r²SCAN predicts that FeGa2Zr6 (P-62m) has an average volume per atom of 20 Å3/atom.
r²SCAN predicts that Ge3La4S12 (R3c) (300 K) has a lattice thermal conductivity along the a axis of 0.42 W/m-K, a lattice contribution to the b-axis thermal conductivity of 0.42 W/m-K and a lattice thermal conductivity along the c axis of 0.82 W/m-K.
r²SCAN gives Ba8GaGe2 (C2/m) a d ln μ/d ln V of the magnetic moment μ of 0.35 and a modulus of hydrostatic compression of 16.3 GPa.
LDA gives GeInTi2 (P4/mmm) a theoretical band-gap energy of 0.0 eV.